First-principles data

r²SCAN gives Li2MnSbSe4 (P2/m) a manganese electric field gradient (Vzz) of 1.11 ×10²¹ V/m², a Mn quadrupolar asymmetry parameter ηQ of 0.32, an absolute value of the nuclear quadrupole coupling constant of manganese of 8.86 MHz, a Mn NQR frequency ν_NQR (highest line) of 2.61 MHz, an antimony electric field gradient (Vzz) of 2.21 ×10²¹ V/m² and a Sb quadrupolar asymmetry parameter ηQ of 0.27.

r²SCAN+DMFT at 600 K with no U on the anions and a fixed double counting predicts that Fe₅AlS₈ (F-43m) (double counting: fixed, bands: r2scan, kelvin: 600, wavelength: 5000) has a band gap in the paramagnetic state (DMFT optics) of 0.0 eV, a reflectance at a wavelength of 5000 nm from dynamical mean-field theory of 76 %, an α(5000 nm) from DMFT of 17.9 per μm, a DMFT optical spectral weight below 0.5 eV relative to band theory of 87 %, a flat-surface solar absorptivity calculated by DMFT of 61 % and a daylight transmittance of a 10 nm film of the metal from dynamical mean-field theory of 45 %.

r²SCAN predicts that Sc2Ti2N3 (C2/m) has a real part of the dielectric constant at a wavelength of 633 nm of 4.8 and an optical dielectric constant (imaginary part, 633 nm) of 14.

HSE06 predicts that Te2O3F2 (P-1) has an electronic part of the relative permittivity (εel) of 3.84, an index of refraction (n) of 1.96, a birefringence of 0.148, a below-gap reflectance of 0.105 and an electronic polarizability of 11.5 Å³ per formula unit.